First-principles data

NbMo2 (No. 139) by LDA → volume 16 Å³ per atom